Simulation summary

Formula	Space group	System	Theory	Remark	Result
NiSc6Se5	C2/m	-	r²SCAN	-	avg. Bader vol. (Ni) 27.3 Å^3; avg. Bader vol. (Sc) 11.5 Å^3; avg. Bader vol. (Se) 29.7 Å^3
triclinic C16H12O2S	P-1	-	r2SCAN+rVV10	-	energy separation between the two highest valence bands 0.16 eV
Ba3ZnRu2O9	P63/mmc	-	r2SCAN shifted to the HSE06 gap	-	calculated E_onset − E_g 0.09 eV; lowest photon energy with direct absorption coefficient α_dir ≥ 10 μm⁻¹ 2.96 eV; α at 589 nm (direct transitions only) 0.00 per μm; ideal PCE at 0.5 μm absorber thickness (direct transitions only) 6.8 %
tetragonal Cd3Zn2Sn	P4/mmm	-	SOGGA	-	calculated band gap E_g 0.0 eV
tetragonal La2Ni3ZnSi4	P-4m2	-	r²SCAN	metallic, and in good metals electrons carry most of the heat	B/G 1.69; compressional wave velocity 5.88 km s⁻¹; transverse sound velocity 3.38 km s⁻¹; average elastic wave velocity v_m 3.75 km s⁻¹; θ_D 439 K; κ_min 1.1 W/m·K
Sr4Ce4O11(O2)	P1	-	HSE	-	calculated min. direct gap 3.83 eV; calculated band gap in the presence of spin-orbit coupling 3.67 eV
orthorhombic AsNbO4	Cmc2_1	-	GGA-PBEsol	-	frequency of the lowest Γ-point optical mode (negative values denote imaginary frequencies) -177.6 cm⁻¹; average high-frequency dielectric constant 6.084; zero-frequency electronic refractive index (directional average) 2.467
triclinic Mg9LaRh3	P-1	neutral V_Mg (next to 1 La, 6 Mg and 3 Rh), 26-atom cell, μ_i = μ_i(pure element)	r2SCAN+SOC	doubtful: it includes the strain energy of another functional's geometry	ΔE_f 0.9 eV